{"formula": "BaCu2O3(001) slab", "sg": "Cmmm", "case": "half a plane of Ba termination above Cu2O3", "xc": "DFT-r2SCAN", "occupied surface-state energy relative to the VBM [eV]": 0.12, "isotropic surface stress f (tensile positive) [N/m]": 0.2}
{"formula": "ordered Hf0.5Zr0.5O2(11-1) slab", "sg": "P21/c", "case": "O termination above HfZrO2", "xc": "DFT-r2SCAN", "occupied surface-state energy relative to the VBM [eV]": 0.23, "unoccupied surface-state depth (E_c − E_ss) [eV]": 0.32, "isotropic surface stress f (tensile positive) [N/m]": 0.9}
{"formula": "BaSr2MgSi2O8", "sg": "P-3m1", "case": "(0001) surface, ending in half a plane of BaO2 over Si", "xc": "DFT-r2SCAN", "occupied surface-state energy relative to the VBM [eV]": 0.24, "unoccupied surface-state depth (E_c − E_ss) [eV]": 1.05, "isotropic surface stress f (tensile positive) [N/m]": 1.0}
{"formula": "Y2HfO5(100) slab", "sg": "Cmcm", "case": "Y2HfO5 termination above Y2HfO5", "xc": "DFT-r2SCAN", "occupied surface-state energy relative to the VBM [eV]": 0.34, "unoccupied surface-state depth (E_c − E_ss) [eV]": 0.43, "isotropic surface stress f (tensile positive) [N/m]": 1.3}
{"formula": "Ca2CrNbO6(10-1) slab", "sg": "P21/c", "case": "2 O termination above O", "xc": "r2SCAN+U", "occupied surface-state energy relative to the VBM [eV]": 0.43, "unoccupied surface-state depth (E_c − E_ss) [eV]": 0.24, "isotropic surface stress f (tensile positive) [N/m]": 2.0}
{"formula": "MgFe2O4", "sg": "Fd-3m", "case": "(110) surface, ending in half a plane of O over half a plane of Fe, half a plane of O and MgFeO2", "xc": "r2SCAN+U", "occupied surface-state energy relative to the VBM [eV]": 0.48, "isotropic surface stress f (tensile positive) [N/m]": -0.6}
{"formula": "ordered Mg0.75Zn0.25Te(210) slab", "sg": "P-43m", "case": "half a plane of MgZn termination above Te", "xc": "r2SCAN+rVV10", "occupied surface-state energy relative to the VBM [eV]": 0.96, "isotropic surface stress f (tensile positive) [N/m]": 0.0}
{"formula": "BaCuV2O7(100) slab", "sg": "Pnma", "case": "Ba termination above 2 O", "xc": "DFT-r2SCAN", "occupied surface-state energy relative to the VBM [eV]": 0.11, "isotropic surface stress f (tensile positive) [N/m]": 0.0}